{"compound": "Cu2CdSnTe4", "space_group": "I-42m", "method": "GAM", "unit cell volume [Å³]": 534.6, "number of atoms in the cell": 16}
{"compound": "RbNaCaH4", "space_group": "I4mm", "method": "BLYP", "unit cell volume (14 atoms) [Å³]": 276.1}
{"compound": "Sn2Ge3Se2Te3", "space_group": "R3m", "method": "r2SCAN+rVV10", "unit cell volume (hexagonal axes) [Å³]": 817.3, "number of atoms in the cell": 30}
{"compound": "Ti4Ge2SnPb", "space_group": "P2/m", "method": "r2SCAN", "unit cell volume [Å³]": 156.8, "number of formula units Z": 1}
{"compound": "AgMgPO4·H2O", "space_group": "Pc", "method": "HSE06", "unit cell volume [Å³]": 220.6, "number of atoms in the cell": 20}
{"compound": "low quartz (SiO2)", "method": "PBE", "unit cell volume [Å³]": 120.4, "number of formula units Z": 3}
{"compound": "Cs2Al2Se3S", "space_group": "Pm", "method": "rev-vdW-DF2", "unit cell volume [Å³]": 299.8, "number of formula units Z": 1}
{"compound": "Nb3Ir", "space_group": "Pm-3n", "method": "optB88-vdW", "unit cell volume [Å³]": 137.7, "number of atoms in the cell": 8}